First-principles data

We ran HSE on the (11-20) face of iridium trifluoride (space group R-3c) (7.4-Å-thick slab) and found that its surface energy σ is 1.3 J/m². When Y<sub>2</sub>Si<sub>4</sub>CN<sub>6</sub> (space group P2<sub>1</sub>/c) is calculated with r²SCAN, the specific heat at constant volume at 298 K is 0.515 J g⁻¹ K⁻¹. When Ge<sub>2</sub>ON<sub>2</sub> (space group Cmc2<sub>1</sub>) is calculated with r²SCAN, the electron effective mass m* is 0.33 m0. When Ti<sub>3</sub>Mo<sub>13</sub> (space group Amm2) is calculated with MACE-MPA-0 (machine-learned potential) (remark: without LO-TO splitting), the maximum zone-center phonon frequency (no LO-TO splitting) is 277 1/cm.